GaNbMoO₇ in P1̄; r²SCAN+rVV10; unit cell volume (40 atoms): 444.0 Å³
fcc copper; DFT-LDA; unit cell volume: 43.77 Å³; number of atoms in the cell: 4; volume per atom: 10.94 Å³
Pb₂MgH₆ in I4/mmm; GGA-PBEsol; unit cell volume (18 atoms): 213.0 Å³
La16IrPd31B32C16 in I-42m; r²SCAN; unit cell volume: 2580 Å³; number of atoms in the cell: 192
KNaO in Cmmm; optB88-vdW; unit cell volume (12 atoms): 251.5 Å³
CoNi3GaGe3 in Pmn21; r²SCAN; unit cell volume: 210.4 Å³; number of atoms in the cell: 16
KFe4Nb3O12 in P1; r²SCAN+U; unit cell volume: 258.0 Å³; number of formula units Z: 1
ErSeI in Pmmn; r²SCAN+rVV10; unit cell volume (Z = 2): 204.7 Å³
K2S in P63/mmc; r²SCAN+rVV10; unit cell volume: 165.5 Å³; number of formula units Z: 2
Pt₂CuGa in Fmmm; vdW-DF3-opt2; unit cell volume (Z = 4): 224.0 Å³; volume per atom: 14.00 Å³
RbAgHfF6 in P312; DFT-LDA; unit cell volume: 159.8 Å³; number of atoms in the cell: 9
Sr2Ir2AlSi in P4mm; MACE-MPA-0 (machine-learned potential); unit cell volume: 145.3 Å³; number of formula units Z: 1
Ti₂CSi in Imm2; PET-OMAD-S (machine-learned potential); unit cell volume: 95.96 Å³; number of atoms in the cell: 8; volume per atom: 12.00 Å³
Bi₃SbSeTe₅ in Pm; GFN1-xTB (tight binding); unit cell volume: 293.0 Å³; number of atoms in the cell: 10
CaLa₂Ni₂ in R3̄m; r²SCAN; unit cell volume (hexagonal axes, 15 atoms): 448.9 Å³
Mg₂Mn₃AlSe₈ in R3̄m; SevenNet-0 (machine-learned potential); unit cell volume (hexagonal axes): 959.4 Å³; number of formula units Z: 3
V11Mn8Al5 in C2/m; GGA-PBEsol; unit cell volume: 590.9 Å³; number of formula units Z: 2; volume per atom: 12.31 Å³
monazite-type calcium sulphate in P2₁/c; r²SCAN; unit cell volume (24 atoms): 284.9 Å³; volume per atom: 11.87 Å³
KH in Fm-3m; GGA-PBE; unit cell volume (Z = 4): 185.8 Å³
Ru₃Ge in Fm3̄m; GAM; unit cell volume: 225.8 Å³; number of atoms in the cell: 16
Na₂ThP₂ in R3̄m; r²SCAN; unit cell volume (hexagonal axes, 15 atoms): 379.2 Å³
ω-Ta in P6/mmm; r²SCAN; unit cell volume (3 atoms): 55.54 Å³
TaMoRu2Ni2Si6 in Cm; r²SCAN; unit cell volume: 356.6 Å³; number of atoms in the cell: 24; volume per atom: 14.86 Å³
Ga₃NPSb in P3m1; GGA-PBEsol; unit cell volume (6 atoms): 117.2 Å³
Fr₂Ga₂Bi₂O in C2/m; r²SCAN+D3(BJ)-ATM; unit cell volume: 460.9 Å³; number of atoms in the cell: 14; volume per atom: 32.92 Å³
Mn(SO2)2(AsF6)2 in Fdd2; r²SCAN+U; unit cell volume (Z = 8): 2468 Å³; volume per atom: 14.69 Å³
RuMn in R3̄m; GGA-PBEsol (remark: not the ground state; doubtful); unit cell volume (hexagonal axes, 12 atoms): 144.5 Å³
Li₂MgTh₂N₄ in R3̄m; HSE06+D3; unit cell volume (hexagonal axes): 353.4 Å³; number of atoms in the cell: 27
CoFeCr₄S₈ in F4̄3m; MACE-MPA-0 (machine-learned potential) (remark: not the ground state); unit cell volume: 958.5 Å³; number of formula units Z: 4
double perovskite Mn₂FeReO₆; r²SCAN; unit cell volume: 208.0 Å³; number of formula units Z: 2
SrSn₂ in P4₃32; PET-MAD-S 1.6 (machine-learned potential); unit cell volume (Z = 4): 415.3 Å³
La7Ru2Ag2 in Imm2; r²SCAN; unit cell volume: 650.5 Å³; number of atoms in the cell: 22; volume per atom: 29.57 Å³